DFT results

Sr2Cu2ZrS5 (strontium copper zirconium sulfide) (C2/m), (10-1) surface, Cu termination above S / r2SCAN / outward displacement of the outermost Cu atoms relative to the slab centre -0.32 Å
AgPdRhO4 (silver palladium rhodium oxide) (Imma), (011) surface, a half-occupied layer of Pd termination above Ag / r2SCAN / outward displacement of the outermost Pd atoms relative to the slab centre 0.08 Å